DFT results

| Compound | Symmetry | Theory | Result |
|---|---|---|---|
| K2BaO2 | P-3m1 | MACE-MPA-0 (machine-learned potential) | unit cell volume 114.6 Å³; number of atoms in the cell 5; volume per atom 22.92 Å³ |
| C3H5AuClN | P2_1/m | HSE06+D3(BJ) | cell volume 273.6 Å³; number of atoms in the cell 22 |
| LiCuO | I4/mmm | DFT-PBE | cell volume V (24 atoms) 280.1 Å³ |
| Ba2NiO4 | I4/mmm | DFT-r2SCAN | unit cell volume 202.9 Å³; number of formula units Z 2 |
| Ti2CoAl3 | P4/mmm | BLYP | unit-cell volume 90.57 Å³; number of formula units Z 1 |
| CuSn3As5 | P2_1/m | r2SCAN+rVV10 | unit cell volume (Z = 2) 483.1 Å³; volume per atom 26.84 Å³ |
| Ba3Ti3O8 | P4/mmm | DFT-r2SCAN | unit cell volume 194.0 Å³; number of formula units Z 1; volume per atom 13.86 Å³ |
| Ru3Nb4O14 | P42/mnm | SCAN | cell volume (42 atoms) 473.8 Å³ |
| LaRhGa3 | Cmcm | DFT-r2SCAN | unit-cell volume (20 atoms) 389.0 Å³; volume per atom 19.45 Å³ |
| ZrTiO4 | I-4m2 | PET-OMat-S+D3(BJ) (machine-learned potential) | cell volume 155.2 Å³; number of atoms in the cell 12 |
| Na2PdNiH6 | P-3m1 | DFT-PBEsol | unit cell volume (10 atoms) 105.0 Å³ |
| Cs2SrMgBi2 | Ibam | r2SCAN+rVV10 | unit cell volume 1038 Å³; number of atoms in the cell 24 |
| Na4LiI5 | R-3m | DFT-r2SCAN | cell volume (hexagonal axes, 30 atoms) 972.6 Å³ |
| hexagonal diamond Si | P63/mmc | modified Tersoff (force field) | unit-cell volume 80.01 Å³; number of atoms in the cell 4; volume per atom 20.00 Å³ |
| CdAlBiTe | Pmn21 | r2SCANh | conventional cell volume 266.1 Å³; number of atoms in the cell 8 |
| Pd2NiAu | P4/mmm | DFT-PBEsol | volume of the unit cell 56.77 Å³; number of formula units Z 1; volume per atom 14.19 Å³ |